Simulation summary

Calculations on brucite (magnesium dihydroxide) with vdW-DF3-opt2 yield a computed difference between the minimum direct gap and the fundamental band gap of the freestanding monolayer of 0.00 eV, a monolayer ionization potential of 4.70 eV, a vacuum level difference across the freestanding monolayer of 0.00 eV, a computed Eg(monolayer) − Eg(bulk) of -1.35 eV and an isolated-layer net areal moment density m/A of 0 μB per nm². Calculations on CsRbO [R-3m] with rev-vdW-DF2 yield a computed difference between the minimum direct gap and the fundamental band gap of the freestanding monolayer of 0.35 eV, a monolayer ionization potential of 2.00 eV, a vacuum level difference across the freestanding monolayer of 0.34 eV, a computed Eg(monolayer) − Eg(bulk) of -0.53 eV and an isolated-layer net areal moment density m/A of 0 μB per nm². With r2SCAN+D4, we obtain for WTeSe [P6_3mc, #186] a computed difference between the minimum direct gap and the fundamental band gap of the freestanding monolayer of 0.00 eV, a monolayer ionization potential of 5.11 eV, a vacuum level difference across the freestanding monolayer of 0.76 eV, a computed Eg(monolayer) − Eg(bulk) of 0.49 eV and an isolated-layer net areal moment density m/A of 0 μB per nm². With r2SCAN+rVV10, we obtain for the bismuth indium telluride BiInTe3 [R3m, #160] a computed difference between the minimum direct gap and the fundamental band gap of the freestanding monolayer of 0.21 eV, a monolayer ionization potential of 5.32 eV, a vacuum level difference across the freestanding monolayer of 0.86 eV, a computed Eg(monolayer) − Eg(bulk) of 0.11 eV and an isolated-layer net areal moment density m/A of 0 μB per nm². With PBE, we obtain for ScSI [P3m1] a computed difference between the minimum direct gap and the fundamental band gap of the freestanding monolayer of 0.10 eV, a monolayer ionization potential of 6.16 eV, a vacuum level difference across the freestanding monolayer of 0.87 eV, a computed Eg(monolayer) − Eg(bulk) of 0.09 eV and an isolated-layer net areal moment density m/A of 0 μB per nm². Calculations on Mg2TeBr2 [R-3m] with vdW-DF-cx yield a computed difference between the minimum direct gap and the fundamental band gap of the freestanding monolayer of 0.46 eV, a monolayer ionization potential of 5.17 eV, a vacuum level difference across the freestanding monolayer of 0.00 eV, a computed Eg(monolayer) − Eg(bulk) of 0.10 eV and an isolated-layer net areal moment density m/A of 0 μB per nm².